Simulation summary

r2SCAN predicts that TlPu2O6 (P-31m) has an electron mass (in the ab plane) of 1.8 m_e and an electron mass (along c) of 2.7 m_e.

PBEsol predicts that InAl3P2Sb2 (P3m1) has a bulk modulus of 62 GPa.

r2SCAN predicts that LaYO3 (P21/m) has an electrons per atom (filled shells, O 2p) of 4.8 and a band centre from the valence band top (filled shells, O 2p) of -1.33 eV.

r2SCAN predicts that Ba2AlF7 (C2/c) has an electron Frohlich coupling of 4.86, an electron polaron binding of 198 meV, an electron polaron mass of 2.0 m_e and a mean longitudinal polar phonon of 38 meV.